formula & symmetry & method & result \\
\hline
WHfS4 & R3m & PBE+D3(BJ) & cell volume (hexagonal axes, 18 atoms) 342.9 Å³; volume per atom 19.05 Å³ \\
Al3As2P & Imm2, orthorhombic & N12 & cell volume 256.5 Å³; number of formula units Z 2 \\
zinc sulfide & P63/mmc, hexagonal & WC & cell volume 65.60 Å³; number of atoms in the cell 4 \\
mercurous iodide & Cmme, orthorhombic & HSE06+D3(BJ) & cell volume (8 atoms) 289.0 Å³ \\
Ru-Zn compound RuZn & R-3m, rhombohedral & r²SCAN & unit-cell volume (hexagonal axes) 166.3 Å³; number of formula units Z 6 \\
MoSb3 & Cmce & r2SCAN+D4 & cell volume (32 atoms) 733.4 Å³ \\
germanium & I4/mmm, tetragonal & LDA & unit cell volume 35.73 Å³; number of atoms in the cell 2; volume per atom 17.86 Å³ \\
InPS4 & I-4, tetragonal & HSE06 & unit cell volume (Z = 2) 305.0 Å³ \\